Computed values

Task: estimate the PBEsol result for Al7 Au3 Ho1 (space group #167).
Answer: shear elastic modulus 67 GPa and elastic modulus (E) 168 GPa

Task: estimate the PBEsol result for As4 Ga1 In5 P2 (space group #99).
Answer: formation energy per atom -0.02 eV per atom

Task: estimate the r2SCAN result for Fe2 Pt1 (space group #12).
Answer: magnetic moment per atom 2.14 Bohr magnetons per atom

Task: estimate the r2SCAN result for Ni3 Sc2 (space group #64).
Answer: mean atomic volume 14.9 Å3/atom

Q: What does r²SCAN+U give for Co1 Cr1 O6 Sb1 (space group #102) (600 K)?
A: The lattice component of thermal conductivity (κ$_l$) is 9.3 W/mK, the lattice contribution to thermal conductivity in the isotopically pure limit is 9.4 W/mK, the lattice thermal conductivity κ$_L$ for 100 nm grains is 6.9 W/mK, the lattice thermal diffusivity is 2.5 mm²/s, the volumetric heat capacity at constant volume is 3.76 MJ/(m³ K) and the anharmonic phonon line width in % of frequency (heat-capacity-weighted average) is 2.0.

Q: What does r2SCAN give for LiCm(CN$_2$)$_2$ (space group #11)?
A: The 2p orbital population per N atom (occupied states) is 3.9 and the occupied N 2p band centre relative to the VBM is -3.33 eV.

Task: estimate the r²SCAN+rVV10 result for BaBi2 (space group Cmcm).
Answer: formation energy per atom -0.79 eV per atom

Q: What does r2SCAN give for La1 Mg2 Sr1 (space group #123)?
A: The V$_{zz}$(La) is 6.34 ×10²¹ V/m², the La quadrupolar asymmetry parameter η$_Q$ is 0.00, the magnitude of the La quadrupole coupling constant is 31.6 MHz and the maximum lanthanum nuclear quadrupole resonance (NQR) frequency is 6.76 MHz.

Task: estimate the r²SCAN+rVV10 with HSE06 band edges result for $\mathrm{O_{P}}$ in P4 Sr3 (space group #43) (16b (0.09, 0.17, 0.99)) (remark: further charges may be stable).
Answer: E(+/−) - E$_{VBM}$ 0.70 eV and E$_{CBM}$ - E(+/−) 0.79 eV

Q: What does r2SCAN give for ScIrPdAl (space group F-43m)?
A: The DOS at E$_F$ with SOC is 0.47 per eV per atom.

Q: What does r2SCAN give for a Cr1 Li4 Mn3 O16 P4(10$\bar{1}$) slab (space group #6)?
A: The surface energy per unit area is 0.66 J m-2.

Task: estimate the r2SCAN result for Cr2 Mo1 N1 Pt1 (space group #123).
Answer: shear elastic modulus 115 GPa, elastic modulus (E) 293 GPa, Poisson's ratio (μ) 0.28, density 10.8 g/cm3, modulus of hydrostatic compression 218 GPa and universal anisotropy index A^U 0.28

Q: What does HSE06 give for the $\mathrm{Cu_{i}}$–$\mathrm{Al_{Hf}}$ pair in monoclinic HfO$_2$ (space group #14)?
A: The defect magnetic moment μ in the q = +3 state is 1 Bohr magnetons, the defect magnetic moment μ in the q = +2 state is 0 Bohr magnetons, the defect magnetic moment μ in the q = +1 state is 1 Bohr magnetons, the defect magnetic moment μ in the q = 0 state is 0 Bohr magnetons and the defect magnetic moment μ in the q = -2 state is 0 Bohr magnetons.

Q: What does r²SCAN+rVV10 give for Au2 La6 N1 O1 (space group #14)?
A: The closest La–N contact distance is 2.57 Å, the closest La–O contact distance is 2.61 Å and the closest La–Au contact distance is 3.05 Å.

Task: estimate the r²SCAN+rVV10 result for Rb5LiO2Se (space group P4/mmm).
Answer: effective mass of holes in the a–b plane 1.9 m₀

Q: What does r²SCAN+rVV10 give for Br7 In4 (space group #15)?
A: The average QTAIM charge of In is 1.03 e and the average QTAIM charge of Br is -0.59 e.